compound  space group  case  method  remark  result
Ni2HfGa  P63/mmc  -  DFT (r2SCAN)  -  R at λ = 450 nm 43 %; R at λ = 550 nm 42 %; R at λ = 633 nm 41 %; R at λ = 650 nm 43 %
C₂₆H₂₀B₂Cl₂N₄O₄  P-1, triclinic  -  r2SCAN+rVV10  -  G-modulus 5.4 GPa; elastic modulus 14.2 GPa; Poisson's ratio 0.33; ρ 1.54 g/cm^3; hydrostatic bulk modulus 12.3 GPa; AU 5.7
SrSn3Te4  P4/mmm  electrons  HSE06 with spin–orbit coupling  -  (PF/τ)_max (300 K) 15 ×10¹⁰ W/(m K² s)
interface of GaN with Al₀.₈₁₂₅Ga₀.₁₈₇₅N, strained to AlN (0001)  -  -  HSE06 with spin–orbit coupling  -  conduction band lineup (second layer measured from the first layer) 1.07 eV; calculated bandgap of the first layer 3.32 eV; calculated bandgap of the second layer 5.18 eV
Ra₂ScIrO₆  Fm-3m, cubic  -  DFT (r2SCAN)  -  highest ν_NQR(O) 1.62 MHz
C₆H₁₂MnN₈O₂  C2/c, monoclinic  -  r2SCAN+rVV10  -  electron band mass 5.70 m₀
Ca₂ScNbO₆  P2₁/c, monoclinic  -  hybrid DFT (HSE06)  -  calculated smallest direct band-gap energy Eg,dir 4.91 eV; calculated fundamental gap including spin–orbit effects 4.89 eV
Mn₂ZnN  P2₁/m, monoclinic  -  DFT (r2SCAN)  -  ρ 6.67 g/cm^3; decomposition energy (negative if stable) 18 meV/atom; crystal binding energy relative to isolated atoms 3.57 eV atom⁻¹; N(EF) 0.30 per eV per atom
Hf₂₃.₇Zr₁₄.₅O₃₂.₈N₂₉.₁ glass  -  -  r2SCAN+rVV10  a learned potential made the glass  mean Born charge of Hf 4.87 e; mean Born charge of N -3.40 e; mean Born charge of O -2.77 e; mean Born charge of Zr 5.06 e
Ag2CuSnSe4  I-42m  (100) surface, 11.4 Å film  DFT (r2SCAN)  -  work function Φ 5.10 eV
Mg₃SnBr₈  R-3m, rhombohedral  -  r2SCAN+rVV10  -  electron DOS effective mass 1.5 m₀; effective density of states in the conduction band at 300 K 4.6e+19 cm^-3; energy separation between the two lowest conduction bands 0.29 eV; effective mass (holes) 1.3 m₀; mdh* 5.9 m₀; effective density of states at the valence band edge at 300 K 3.6e+20 cm^-3
Zr₂As  I4/mmm, tetragonal  uniaxial [001] strain of -1%  DFT-PBEsol  -  minimum optical phonon frequency ω_min at the Γ point (imaginary modes negative) 97.34 cm-1
Ta₂PdSe₂S₄  C2/m, monoclinic  -  r2SCAN+rVV10  -  electric field gradient Vzz at Ta -13.0 ×10²¹ V/m²; asymmetry parameter η of the Ta EFG tensor 0.98; abs(CQ) for Ta 999 MHz; highest ν_NQR(Ta) 192 MHz; electric field gradient Vzz at Se 12.9 ×10²¹ V/m²; asymmetry parameter η of the Se EFG tensor 0.87
orthorhombic perovskite YGaO₃  -  Mg atom occupying a Ga lattice site  r2SCAN with HSE06 band edges  -  transition level ε(1-/0) measured from the VBM 0.87 eV; transition level ε(1-/0) measured down from the CBM 4.95 eV
CuV₈O₂₀  Amm2, orthorhombic  -  DFT (r2SCAN)  -  ρ 3.62 g/cm^3; crystal binding energy relative to isolated atoms 5.77 eV atom⁻¹; N(EF) 0.169 per eV per atom
Ga₂Se₃ (010) (Cc)/CaF₂ (110) (Fm-3m) heterojunction  -  -  r2SCAN+rVV10 with HSE06 band edges  -  valence band lineup (film measured from the substrate) 4.94 eV; conduction band lineup (film measured from the substrate) -2.50 eV
Mg₃Y₂Au₂  Cmmm, orthorhombic  -  DFT (LDA)  -  enthalpy of formation -0.51 eV atom⁻¹
AlN (10-10) with a PtCoO₂ overlayer  -  -  r2SCAN with HSE06 band edges  this method failed its lab check  electron injection barrier 4.21 eV; hole injection barrier 1.40 eV
Zr4RhN2  Cmcm  -  DFT (r2SCAN)  -  σ_abs/V for a small spherical nanoparticle in water at λ = 400–700 nm 18 μm²/μm³; σ_abs/V for a small spherical nanoparticle in water at λ = 700–1350 nm 4.5 μm²/μm³
Ni3Pd2Cu3  R-3m  -  DFT (r2SCAN)  -  ρ 9.99 g/cm^3; decomposition energy (negative if stable) 79 meV/atom; crystal binding energy relative to isolated atoms 4.22 eV atom⁻¹; N(EF) 0.78 per eV per atom
AgCu2InF8  I-4  -  DFT (r2SCAN)  -  linear pressure coefficient of Eg -3.8 meV/GPa; calculated change in band gap per unit volumetric strain 0.32 eV; calculated volume deformation potential of the minimum direct band gap 0.25 eV; fractional change in magnetic moment per fractional change in volume -0.02; hydrostatic bulk modulus 82.9 GPa
Rb₃Mn₂Se₄  C2/c, monoclinic  -  r2SCAN+rVV10  -  nearest-neighbour Mn–Se distance 2.48 angstrom; nearest-neighbour Rb–Se distance 3.33 angstrom
CuMgScS₃  P2₁/m, monoclinic  -  DFT (r2SCAN)  -  energy above the ground-state hull 109 meV/atom; crystal binding energy relative to isolated atoms 4.53 eV atom⁻¹; ρ 3.54 g/cm^3
ScHfCu₄  P4/mmm, tetragonal  -  DFT (r2SCAN)  -  plasma frequency 3.75 eV; Fermi-surface rms average of vF 5.16 ×10⁵ m/s; ρλ 19.4 ×10⁻¹⁶ Ω m²; minimum plasma frequency 2.28 eV; highest plasma frequency ωp in any direction 4.31 eV; ρλ along the most favorable axis 14.6 ×10⁻¹⁶ Ω m²
Cs₂Sb₄O₇  P-1, triclinic  -  DFT (r2SCAN)  -  calculated energy band gap 3.27 eV
Ta₂P₃  P-6m2, hexagonal  in the Mo₂P₃ lattice  optPBE-vdW  -  minimum optical phonon frequency ω_min at the Γ point (imaginary modes negative) 109.7 cm-1
CaZn₂As₂ (0001) (P-3m1)/SrCN₂ (01-12) (R-3m) heterojunction  -  -  r2SCAN+rVV10 with HSE06 band edges  -  valence band lineup (film measured from the substrate) 2.50 eV; conduction band lineup (film measured from the substrate) -0.695 eV
Sb₂CuTe₄  P3m1, trigonal  in the Sb₂AgTe₄ lattice  hybrid DFT (HSE06)  -  electronic density of states near the Fermi level (within about 0.2 eV) 0.361 states/eV per atom
K₂SnS₄  C2/m, monoclinic  -  r2SCAN+rVV10  -  energy above the ground-state hull 53 meV/atom; crystal binding energy relative to isolated atoms 3.42 eV atom⁻¹; ρ 2.67 g/cm^3; formation energy per atom including spin-orbit coupling -0.898 eV atom⁻¹
Au₅Sn (01-12)  R32, rhombohedral  -  DFT (r2SCAN)  -  work function Φ 4.89 eV
Sr₂Pt₄Si₃  C2, monoclinic  neutral vacant Pt site (4-fold site), relative to the pure elements, supercell of 36 atoms  AM05  doubtful: it includes the strain energy of another functional's geometry  E_f 2.12 eV
silver fluorophosphate (Ag₂PO₃F)  C2/c, monoclinic  interstitial F  r2SCAN with HSE06 band edges  further charges may be stable  transition level ε(1-/0) measured from the VBM 1.47 eV; transition level ε(1-/0) measured down from the CBM 1.21 eV